MnZnSb (space group #160) was studied in r2SCAN meta-GGA, where its unit-cell volume (hexagonal axes) equals 183.8 Å³, its number of formula units Z equals 3 and its volume per atom equals 20.42 Å³. CsSrCo2Br8 (space group #2) was studied in r2SCAN+U+rVV10, where its unit-cell volume (Z = 1) equals 404.2 Å³ and its volume per atom equals 33.68 Å³.